DFT results

When a film of I-42d SiO2 (001) on Fd-3m Lu2Ti2O7 (100) is calculated with r2SCAN+rVV10 with HSE06 band edges, the barrier height for holes going from SiO2 to Lu2Ti2O7 is 0.181 eV and the barrier height for electrons going from Lu2Ti2O7 to SiO2 is 3.74 eV.
When a film of P63/m Si3N4 (10-10) on R-3m RbPrSe2 (0001) is calculated with r2SCAN+rVV10 with HSE06 band edges (remark: 4f levels left out), the barrier height for holes going from Si3N4 to RbPrSe2 is -2.77 eV and the barrier height for electrons going from RbPrSe2 to Si3N4 is 0.51 eV.